Computed values

According to DFT-r2SCAN, LaCrOSe₂ (C2/m, monoclinic) has a total magnetic moment of 0.00 μB per formula unit. According to DFT (LDA), PdNi (C2/m, monoclinic) has a magnetic moment of 1.01 μB per formula unit.